[PBEsol+DMFT at 600 K with a fixed double counting, paramagnetic] AlCrGa2Ru4 [I4_1/amd]: energy gap from paramagnetic DMFT = 0.0 eV, m*/m_DFT from DMFT = 2.00, DMFT instantaneous local magnetic moment = 2.58 μ_B, long-time μ_loc (DMFT) = 1.90 μ_B
[r2SCAN+DMFT at 600 K with a fixed double counting, paramagnetic] MnIr [P-6m2], double counting: fixed, bands: r2scan, kelvin: 600: energy gap from paramagnetic DMFT = 0.0 eV, DMFT long-time local moment along one axis in the paramagnetic state, maximum over sites = 1.95 μ_B, largest instantaneous local magnetic moment along one axis from DMFT = 2.80 μ_B